Simulation summary

Within r2SCAN+rVV10 with HSE06 band edges, hexagonal BaAgSb(10-10) deposited on X1-La2SiO5(010) is found to have a valence band step from the substrate to the film of 3.82 eV and a conduction band step from the substrate to the film of -2.07 eV.
tetragonal GeO2(100) deposited on trigonal TiS2(0001) was studied in r2SCAN+rVV10 with HSE06 band edges, where its valence band step from the substrate to the film equals -2.95 eV and its conduction band step from the substrate to the film equals 0.19 eV.
RuO(PO4) [C2/c] was studied in r²SCAN, where its ⟨V_Bader⟩(Ru) equals 9.7 Å³, its ⟨V_Bader⟩(P) equals 2.8 Å³ and its ⟨V_Bader⟩(O) equals 13.8 Å³.
Sc2Ir5Sb [Pbam] was studied in r²SCAN, where its main component V_zz of the EFG tensor at Sc equals -1.53 ×10²¹ V/m², its (V_xx − V_yy)/V_zz at the Sc site equals 0.23, its absolute value of eQV_zz/h at the scandium nucleus equals 8.12 MHz, its highest pure quadrupole resonance frequency of scandium equals 1.73 MHz, its main component V_zz of the EFG tensor at Sb equals -9.11 ×10²¹ V/m² and its (V_xx − V_yy)/V_zz at the Sb site equals 0.60.
Within r2SCAN+rVV10, amorphous SiBOxNy (Si:B = 89:11, O:N = 38:62) (remark: a learned potential made the glass) is found to have a constant-volume specific heat (harmonic approximation, 500 K) of 0.982 J/g·K and a constant-volume specific heat (harmonic approximation, 600 K) of 1.06 J/g·K.
Within r2SCAN+rVV10, amorphous Ge50Si11Te39 (remark: a learned potential made the glass; its conductivities tend to be high) is found to have a minimum thermal conductivity κ_min at room temperature from the Cahill model of 0.38 W/(m K), a Cahill-Pohl minimum thermal conductivity at high temperature of 0.39 W/(m K), a longitudinal speed of sound of 3.08 km/s and a transverse sound velocity of 1.73 km/s.
Within r2SCAN+rVV10, CsDyS2 [R-3m] (for T = 300 K) is found to have a Λ_median of heat-carrying phonons of 28 nm, a median group speed of heat-conducting phonon modes of 1.9 km/s and a median lifetime of heat-carrying phonons of 13 ps.
LiAlW4Si7N16 [R3m] was studied in r²SCAN, where its Young's modulus of elasticity equals 183 GPa.
a PtSr gate electrode on a-HfO2 was studied in r2SCAN with HSE06 band edges (remark: a learned potential made the glass; doubtful), where its hole injection barrier equals 4.43 eV.
Within r2SCAN with HSE06 band edges, P at the Si position (P_Si) in BaSi2O2N2 [Pbcn] (growth conditions giving the lowest defect formation energy) is found to have a formation energy for E_F in the middle of the band gap of -0.23 eV.
Within r²SCAN, LaCu3S3 [P-31m] (for T = 300 K) is found to have a cutoff frequency for 50% of the phonon heat transport in 100 nm grains of 48 cm^-1 and a cutoff frequency for 90% of the phonon heat transport in 100 nm grains of 84 cm^-1.
Within r²SCAN, ZrAsO4 [Cm] is found to have a distance between the nearest arsenic and oxygen atoms of 1.66 Å and a distance between the nearest zirconium and oxygen atoms of 1.92 Å.
Sr2CaSnH2 [Cmcm] was studied in r2SCAN+rVV10, where its mean atomic volume equals 25 A^3/atom.
Within r2SCAN+U, PbCuNiF6 [C2/c] is found to have a magnitude of the spin contribution to the copper magnetic moment in the presence of SOC of 0.81 μ_B and a magnitude of the spin contribution to the nickel magnetic moment in the presence of SOC of 1.74 μ_B.
Within r2SCAN+rVV10, Tl2PbZrS4 [C2/c] is found to have an energy above hull (E_hull) of 0.0 meV/atom, an atomisation energy per atom of 4.32 eV atom⁻¹, a crystal density of 6.83 g cm⁻³ and a heat of formation with spin-orbit effects included of -0.993 eV atom⁻¹.
Within r2SCAN + SOC, fibrous red phosphorus (P) is found to have a σ/τ at zero doping and T = 900 K of 0.00011 ×10¹⁸ per Ω m s.
Within GGA-PBEsol, Co2FeAl [Fm-3m] (+1.6% biaxial strain in the (110) plane) is found to have a M_orb for the most magnetic atomic species of 0.051 μ_B, a strain-induced change in total energy of 7.077 meV/atom and a mean in-plane stress σ_∥ (positive = tensile) of 6.337 GPa.
A (001) slab of Nb2CoSi2 [Immm] (Nb-terminated, with CoSi2 beneath) was studied in r²SCAN, where its tensile surface stress τ averaged over in-plane directions equals -0.7 N/m.
Within r2SCAN+D3(BJ)-ATM, NaAgLiRhH6 [P3m1] is found to have an E_form of -0.3 eV atom⁻¹.
Au8Ge2Bi [C2/m] was studied in r²SCAN, where its absolute value of eQV_zz/h at the bismuth nucleus equals 197 MHz and its highest pure quadrupole resonance frequency of bismuth equals 32.2 MHz.
Cs2HgSn [Cmcm] was studied in HSEsol, where its net spin moment equals 0.0 μB per atom.
TlRuOCl4 [C2/m] was studied in r²SCAN (remark: The state that began with all its spins parallel has lost its moments, and lies 44 meV per spin above this order in r2SCAN+rVV10, which is far less than parallel spins do in the model. So its spins don't follow the model, and none of these values can be relied on), where its Curie–Weiss temperature equals -863 K.
Within HSE, a (010) slab of La2GaAl5 [Amm2] (13.2 Å slab) is found to have a vacuum work function of 3.4 eV.
Within AM05, Ag3Pd2Sn [C2] is found to have a DOS near E_F (about ±0.2 eV) of 0.355 states/eV per atom.
Within MACE-MPA-0 (machine-learned potential), Zn2Hg2SSe2Te [Amm2] is found to have an E_form of -0.4 eV atom⁻¹.
Within r²SCAN, HoY4N5 [I4/mmm] is found to have an E_form of -2.0 eV atom⁻¹.
Within r²SCAN, Co2PdNi2 [C2/m] is found to have a longitudinal wave velocity of the polycrystalline aggregate of 5.617 km/s, a transverse sound velocity v_t of the polycrystalline aggregate of 2.893 km/s and an elastic-constant Debye temperature T_D of 425.6 K.
C14H12F2O8Zn [C2/c] was studied in r2SCAN+rVV10, where its mean net atomic charge of Zn from Bader analysis equals 1.41 e, its mean net atomic charge of H from Bader analysis equals 0.38 e, its mean net atomic charge of C from Bader analysis equals 0.39 e, its mean net atomic charge of O from Bader analysis equals -1.25 e and its mean net atomic charge of F from Bader analysis equals -0.70 e.
Within r²SCAN, HfZr2N [C2221] is found to have a bulk modulus B of 149 GPa.
Within r2SCAN+rVV10, Li3PaPu2Te6 [C2/m] is found to have a Te 5s electron count per atom (filled states) of 1.6, an occupied Te 5s band center relative to the Fermi level of -11.48 eV, a Te 5p electron count per atom (filled states) of 4.6 and an occupied Te 5p band center relative to the Fermi level of -3.10 eV.
Within r²SCAN, monoclinic praseodymium titanate is found to have a m*_DOS (electrons) of 2.7 m₀, a N_C (300 K) of 1.1e+20 cm^-3, a ΔE to next CB of 0.11 eV, a hole mass of 3.7 m₀, a density-of-states mass m_d* for holes of 4.0 m₀ and a hole effective density of states (Nv) at room temperature of 2e+20 cm^-3.
Within r2SCAN + SOC, electron transport in Ba3P6O6N8 [P-3] is found to have a highest power factor normalised by the relaxation time at room temperature of 15 ×10¹⁰ W/(m K² s), a highest power factor normalised by the relaxation time at 600 K of 22 ×10¹⁰ W/(m K² s) and a highest power factor normalised by the relaxation time at 900 K of 24 ×10¹⁰ W/(m K² s).